Computed values

At the r2SCAN meta-GGA level, LiPdBe (space group P4mm, no. 99) shows a cell volume of 78.18 Å³ and a number of atoms in the cell of 6.